- ordered ZnS₀.₅Te₀.₅ (space group P3m1), -2.25% biaxial strain in (112̄0), no Poisson relaxation: DFT (PBEsol) min. optical phonon freq. at Γ (imag. as negative) 42.31 1/cm